Simulation summary

DFT (r2SCAN) run on Sr3In2As4 in C2/m, monoclinic finished: electron effective mass = 0.33 electron masses
r²SCAN+rVV10 run on Rb2BeSe2 in Ibam, orthorhombic finished: electron effective mass = 0.28 electron masses
DFT (r2SCAN) run on Ba2CaIn2O6 in I4/mmm, tetragonal finished: electron effective mass = 0.35 electron masses
DFT (r2SCAN) run on AlTiNbO6 in P4_2nm, tetragonal finished: electron effective mass = 1.60 electron masses
r²SCAN+U+rVV10 run on Cs3InV2Cl9 in C2/m, monoclinic finished: electron effective mass = 29.00 electron masses
r²SCAN+rVV10 run on Ra2ZnSb2 in Ibam finished: electron effective mass = 0.56 electron masses
TPSS run on ordered Cd0.5Hg0.5BeTe2 in I-42m, tetragonal finished: electron effective mass = 0.27 electron masses
HSE06 with spin-orbit coupling where it matters, over all directions run on SrPdO3 in Pnma, carriers: electrons finished: electron effective mass = 0.81 electron masses